Calculated properties

1. Mg3ZnO4 (space group Pm-3m): LDA unit-cell volume 73.68 Å³, number of formula units Z 1
2. Fe2Pt2PdMn2Ni (space group C2/m): r²SCAN cell volume (16 atoms) 223.0 Å³
3. TlSbO4 (space group C2/c): r²SCAN unit-cell volume (Z = 4) 321.6 Å³
4. Sr2AgBr5 (space group C2/c): r²SCAN+rVV10 cell volume V (Z = 4) 937.0 Å³, volume per atom 29.28 Å³